* orthorhombic TiGeO$_4$ (Pmc2$_1$), Se$_\text{O}$ (next to 2 Ge and 1 Ti), substitution level 1/16: DFT-PBEsol average nearest-neighbor distance at the 3-coordinate dopant site 2.560 Å, change in cell volume per atom 11.29 %